First-principles data

| compound | space group | theory | volume [Å³ per atom] |
|---|---|---|---|
| LaAg2TeO6 | P21/c | r2SCAN | 13.7 |